La4BiSbO10 (P-1, triclinic), no spin
functional: r2SCAN+rVV10
E_form: -3.0 eV/atom

La2Cl5 (P2_1/m, monoclinic)
functional: r2SCAN+rVV10
E_form: -2.7 eV/atom

ZrTi2PtO (I4/mcm, tetragonal)
functional: OFR2
remark: doubtful: it includes the strain energy of another functional's geometry
E_form: -1.6 eV/atom

LiInSi2O6 pyroxene
functional: hybrid DFT (HSE06)
E_form: -2.5 eV/atom

YScRhPt (P4mm)
functional: DFT (r2SCAN)
E_form: -1.1 eV/atom

Co4Pt5Cu (P4/mmm, tetragonal)
functional: DFT (LDA)
E_form: -0.1 eV/atom

Ca2SnO4 (Pbam, orthorhombic)
functional: r2SCAN+rVV10
E_form: -2.8 eV/atom

K4I2O9 (P6_3/mmc, hexagonal)
functional: DFT (r2SCAN)
E_form: -1.1 eV/atom

Fe3Co4 (R3)
functional: DFT (r2SCAN)
E_form: 0.0 eV/atom

Cs3NaHg2H8 (P-3m1, trigonal)
functional: DFT (r2SCAN)
E_form: -0.2 eV/atom

Y2NiZn (Fm-3m, cubic)
functional: optB88-vdW
E_form: -0.4 eV/atom

orthorhombic CHN
functional: r2SCAN+D3(BJ)
E_form: 0.3 eV/atom